Calculated properties

## FeCo3Pt2 intermetallic (P2/m)
HISS results
remark: doubtful: it relaxed to a cell whose proportions differ from the given one's by over 8%
unit cell volume (6 atoms): 82.82 Å³

## Sc2Rh4ZnAl intermetallic (R-3m)
PET-OMat-S (machine-learned potential) results
unit cell volume (hexagonal axes, 24 atoms): 363.7 Å³

## ZrPtSi2 (zirconium platinum silicide) (Pmn21)
PET-OMAD-S (machine-learned potential) results
cell volume V (8 atoms): 123.5 Å³
volume per atom: 15.44 Å³

## BaGe2O4 (Cmmm)
DFT-r2SCAN results
cell volume (14 atoms): 224.1 Å³
volume per atom: 16.01 Å³

## FeF2 (iron fluoride) (C2/m)
r²SCAN+U+rVV10 results
conventional cell volume (18 atoms): 220.7 Å³

## Cs2HfF6 (cesium hafnium fluoride) (Amm2)
DFT-r2SCAN results
volume of the conventional unit cell: 346.3 Å³
number of atoms in the cell: 18

## IrCuAl (F-43m)
DFT-PBEsol results
cell volume V (12 atoms): 178.9 Å³

## WSe11F72 (P-3)
optB86b-vdW results
volume of the unit cell (84 atoms): 1179 Å³
volume per atom: 14.04 Å³

## TaCo2P2 (P-3m1)
DFT-r2SCAN results
conventional cell volume (Z = 1): 64.79 Å³
volume per atom: 12.96 Å³

## BSb (P-6m2)
rev-vdW-DF2 results
volume of the unit cell (4 atoms): 91.41 Å³

## Mg6Se5S (P-62m)
DFT-r2SCAN results
conventional cell volume (Z = 1): 239.7 Å³

## Co(HCO2)2·2H2O (P21/c)
r²SCAN+U results
unit cell volume (Z = 4): 565.2 Å³

## Co2NiCu2 (R-3m)
DFT-r2SCAN results
unit-cell volume (hexagonal axes): 165.1 Å³
number of formula units Z: 3
volume per atom: 11.01 Å³

## HgZn4SeTe4 (Cm)
PET-OMat-S (machine-learned potential) results
cell volume: 594.7 Å³
number of atoms in the cell: 20

## AsSbSeTe2 (R3m)
SCAN+rVV10 results
unit-cell volume (hexagonal axes): 845.9 Å³
number of atoms in the cell: 30
volume per atom: 28.20 Å³

## A15 Ta3Au
DFT-PBEsol results
unit-cell volume: 138.7 Å³
number of formula units Z: 2

## Hf4AuCu2Ga intermetallic (R-3m)
HSEsol results
volume of the conventional unit cell (hexagonal axes): 420.7 Å³
number of formula units Z: 3

## K2CdCl2Br2 (I4/mmm)
PBE0 results
unit-cell volume (14 atoms): 453.2 Å³

## CaSn3Se4 (Pm-3m)
vdW-DF3-opt2 results
unit cell volume (Z = 1): 214.7 Å³
volume per atom: 26.84 Å³

## AgBiSe2 (Fd-3m)
r²SCAN+rVV10 results
unit cell volume: 1564 Å³
number of formula units Z: 16
volume per atom: 24.44 Å³

## AlSc4N5 (aluminum scandium nitride) (I4/m)
optB88-vdW results
cell volume: 219.5 Å³
number of atoms in the cell: 20

## Nd4PTe3 (Cmmm)
DFT-r2SCAN results
volume of the unit cell: 490.6 Å³
number of atoms in the cell: 16

## Ta2Ni4Al5Ge (tantalum nickel aluminum germanide) (I4/mmm)
DFT-PBEsol results
cell volume (Z = 2): 318.6 Å³

## LuSI (Pmmn)
HSE06+D3 results
unit cell volume (Z = 2): 184.4 Å³
volume per atom: 30.74 Å³